Computed values

Task: estimate the r²SCAN result for Dy2Tl5In (P4/mmm) (species: PbTe).
Answer: energy given off on taking up solid PbTe 1.42 eV per formula unit of PbTe and first-step gravimetric PbTe capacity 19.1 %

Task: estimate the r²SCAN, averaged at 300 K result for gamma-MnS (P63mc).
Answer: avg. mh* 3.85 m₀

Q: What does GGA-PBEsol give for In2ScN3 (P-3m1)?
A: The crystal density is 7.279 g/cm³, the mean nearest-neighbour distance is 2.280 Å, the lattice parameter along the a axis is 3.257 Å, the lattice parameter c is 7.863 Å and the Sc-site bond length averaged over the 6 nearest neighbours is 2.245 Å.

Q: What does HSE give for Na4O(O2) (P2/m)?
A: The computed E_gap is 3.19 eV.

As measured, ZrB12 (Fm-3m) has a density of 3.609 g/cm³ (X-ray density).
Task: estimate the r²SCAN result for ZrB12 (Fm-3m).
Answer: crystal density 3.63 g/cm³, signed distance to the hull of all other phases (positive above) 17 meV/atom, E_coh 6.38 eV atom⁻¹ and DOS at EF 0.10 per eV per atom

Q: What does GGA-PBEsol give for Rb2TlAuS2 (C2/c)?
A: The crystal density is 5.43 g/cm³.

Task: estimate the r²SCAN result for Li2Hf3Os2In2 (I4/mmm).
Answer: shear modulus 62 GPa and Young's modulus E 148 GPa

Q: What does r²SCAN give for La3Mn4O12 (I4/mmm)?
A: The crystal density is 6.25 g/cm³, the E_coh is 5.85 eV atom⁻¹ and the DOS at EF is 0.07 per eV per atom.

Q: What does r²SCAN0 give for indium replacing silicon (site 2 of 2) in HfZrSi2O8 (I-4m2) (site fraction 1/6)?
A: The computed largest eigenvalue gap in the neighborhood of the Fermi level is 6.236 eV, the computed occupied-unoccupied gap is 0.000 eV, the total spin magnetic moment of the cell is 1 μ_B and the maximum site-projected spin moment is 0.217 μ_B.

Q: What does PET-OMat-S (machine-learned potential) give for half-Heusler TaCoSn?
A: The shear modulus (VRH average) is 78.95 GPa, the polycrystalline Young's modulus (Hill) is 204.5 GPa, the C11 is 302.6 GPa, the C12 is 97.97 GPa, the C44 is 66.33 GPa and the VRH Poisson's ratio is 0.295.

Task: estimate the r²SCAN, of the electrons alone, at long wavelengths result for Tb2Mg3Si3O12 (Iba2).
Answer: optical index n 1.784 and birefringence magnitude 0.020

Q: What does r²SCAN+rVV10 give for NaAsS2 (P21/c)?
A: The static relative permittivity is 8.8.